r2SCAN+rVV10 run on strontium calcium gold antimonide (SrCaAuSb) (space group F-43m) finished: average Bader charge of Sr = 1.38 e, average Bader charge of Ca = 1.42 e, average Bader charge of Au = -1.17 e, average Bader charge of Sb = -1.62 e
r2SCAN run on erbium rhodium silicide (ErRh₂Si₂) (space group I4/mmm) finished: λ = 0.34, partial λ of the lowest three phonon branches relative to λ_tot = 26 %, T_c (superconducting, no 4f moments) = 0.00 K, anisotropic superconducting T_c neglecting 4f magnetic moments = 0.11 K, γ (with electron-phonon mass enhancement) = 6.9 mJ/(K² mol of formula units), DOS at E_F summed over both spin channels = 0.44 per eV per atom
r2SCAN+rVV10 run on Zr₀.₉₅₂W₀.₀₄₈S₂ (space group P-3m1), random solid solution finished: average first-neighbour Zr–S interatomic distance = 2.56 Å, average first-neighbour W–S interatomic distance = 2.47 Å
r2SCAN run on Sr₃Mg₄Ga₄ intermetallic (space group Immm) finished: unscreened plasma frequency = 4.01 eV, √⟨v_F²⟩ = 5.92 ×10⁵ m/s, ρ_0 × λ = 19.3 ×10⁻¹⁶ Ω m², ħω_p,min = 2.27 eV, maximum plasma energy ħω_p = 5.50 eV, resistivity–mean free path product along the best axis = 11.5 ×10⁻¹⁶ Ω m²